Calculated properties

Compound	Space group	System	Theory	Remark	Result
Ba5Ir2O10	C2221	-	r²SCAN shifted to the HSE06 gap	-	calculated absorption edge offset above E_g 0.00 eV; photon energy hν at the 10 per micron onset of direct absorption 1.42 eV; direct-transition absorption coefficient α(589 nm) 7.9 per μm; theoretical maximum power conversion efficiency of a 0.5 μm thick solar cell from direct absorption 33.1 %
Mg₄Sb₂O₉	P-3c1	F_O, Wyckoff position 12g (0.03, 0.35, 0.91)	r²SCAN with HSE06 band edges	-	number of unpaired spins in charge state +1 0.00; number of unpaired spins in charge state 0 1; number of unpaired spins in charge state -1 0.00
In₂VTe₄	P-3m1	-	r²SCAN+rVV10	-	energy above hull (E_hull) 0.0 meV per atom; cohesive energy per atom 3.38 eV atom⁻¹; density 5.69 g/cm3; heat of formation with spin-orbit effects included -0.484 eV atom⁻¹
CeHf₃O₈	P1	-	r2SCAN meta-GGA	signs depend on the cell's orientation	SHG coefficient d22 -11.3 pm/V; SHG coefficient d11 8.12 pm/V; SHG coefficient d23 5.44 pm/V; SHG coefficient d31 -4.53 pm/V; SHG coefficient d16 4.04 pm/V; SHG coefficient d13 -1.39 pm/V
La₂Ni₂Al	Immm	-	r2SCAN meta-GGA	-	Ni quadrupolar coupling constant C_Q (absolute value) 23.1 MHz; highest NQR transition frequency for Ni 11.6 MHz; principal component of the electric field gradient at the aluminum site 1.37 ×10²¹ V/m²; η of the EFG at Al 0.75; Al quadrupolar coupling constant C_Q (absolute value) 4.85 MHz; highest NQR transition frequency for Al 1.34 MHz
SnS	Cmc21	electrons	r²SCAN + spin-orbit coupling	-	maximum power factor per unit relaxation time (PF/τ) at 300 K 15 ×10¹⁰ W/(m K² s); maximum power factor per unit relaxation time (PF/τ) at 600 K 53 ×10¹⁰ W/(m K² s); maximum power factor per unit relaxation time (PF/τ) at 900 K 98 ×10¹⁰ W/(m K² s)
CdAlAsSe	R3m	-	r²SCAN+rVV10 and r²SCAN	-	max. thickness-shear k² 0.5 %; maximum clamped-film piezoelectric constant e_31,f 0.12 C m⁻²; maximum piezoelectric energy-harvesting figure of merit (FOM) 0.2 GPa
Hf₆PtSb₂	P-62m	-	r2SCAN meta-GGA	-	width of the hyperbolic frequency range 0.00 eV; average interband dielectric loss factor ε″ over the 800–2500 nm band 29
InMnVF₆	P312	-	PBEsol+U	-	net spin moment 0.78 Bohr magnetons per atom
Ca(SCN)2	C2/c	Si on N's site	HSE06 hybrid DFT	-	(−1/0) CTL above the VBM 2.64 eV; (−1/0) CTL below the CBM 1.96 eV
ordered In₀.₈₇₅Al₀.₁₂₅N	P3m1	-	r2SCAN meta-GGA	-	volume per atom 14.9 Å3/atom
AgNi₂GaF₈	Cmmm	-	HSE06 hybrid DFT	-	largest absolute integrated magnetization in any Ni atomic sphere 1.76 μ_B
ordered Hf₀.₂₅Zr₀.₇₅Ru	R-3m	-	r2SCAN meta-GGA	-	abs. cross section per particle volume (small sphere in water, 400–700 nm) 10 μm²/μm³; abs. cross section per particle volume (small sphere in water, 700–1350 nm) 4.6 μm²/μm³
amorphous Y71Si29 oxide	-	-	r²SCAN+rVV10	a learned potential made the glass	optical relative permittivity ε_opt 3.47; zero-frequency dielectric constant 14.9
Co₃MnTe₄	P-43m	-	r2SCAN meta-GGA	-	Mn quadrupolar coupling constant C_Q (absolute value) 6.49 MHz; highest NQR transition frequency for Mn 1.73 MHz; principal component of the electric field gradient at the tellurium site -6.46 ×10²¹ V/m²; η of the EFG at Te 0.37
C₄H₆	C2/m	(001) plane strained biaxially by -0.75%	rVV10	-	hole effective mass (harmonic mean over directions) 1.261 m0; strain energy 0.062 meV per atom; mean in-plane normal stress in the tension-positive convention -0.152 GPa
Ibam SiS2(110) on I-42d AgInSe2(101)	-	-	r²SCAN+rVV10 with HSE06 band edges	-	VBO (SiS₂ relative to AgInSe₂) -1.50 eV; CBO (SiS₂ relative to AgInSe₂) 1.50 eV
Ag2PdAuCl6	P1	-	r²SCAN+rVV10	-	energy above hull (E_hull) 58 meV per atom; cohesive energy per atom 2.81 eV atom⁻¹; density 5.16 g/cm3; heat of formation with spin-orbit effects included -0.563 eV atom⁻¹
Ti6GaSn	Pm-3	-	r2SCAN meta-GGA	-	titanium site moment 0.77 μ_B; gallium site moment -0.06 μ_B; tin site moment -0.04 μ_B
sodium on a zinc oxide (000-1) substrate	-	-	r2SCAN meta-GGA	-	interface energy per unit area -0.61 J/m2
LiNb10O18	P21/c	-	r2SCAN meta-GGA	-	DOS at E_F 0.23 per eV per atom
Pnma gadolinium aluminate (001) grown on R-3c lanthanum aluminate (11-20)	-	-	r²SCAN+rVV10	-	ideal work of separation 4.02 J/m2; minimum distance across the interface d_min 1.87 angstrom; interface dipole barrier 0.111 eV
MgPd	P4/mmm	-	r2SCAN meta-GGA	-	Fermi-level DOS projected onto Pd 4d orbitals (per eV per Pd atom) 0.16
Na₂PuBr₆	Pnnm	-	r²SCAN+U	-	magnitude of m_s(Pu) with SOC 3.83 μ_B; total spin mag. moment incl. SO coupling 3.88 μB per formula unit